Calculated properties

Formula & Space group & Method & Remark & Total magnetic moment per formula unit [μB] \\
\hline
monoclinic Cu$_2$CdSiTeSe$_3$ & Cm, No. 8 & DFT (r2SCAN) & - & 0.00 \\
GdNiSi3 & Cmmm & r²SCAN+rVV10 & - & 0.00 \\
orthorhombic LiFePO$_4$ & Pnma, No. 62 & hybrid DFT (HSE06) & - & 0.00 \\
orthorhombic MnCr$_2$TeO$_8$ & Cmmm, No. 65 & hybrid DFT (HSE06) & not the ground state & 9.0 \\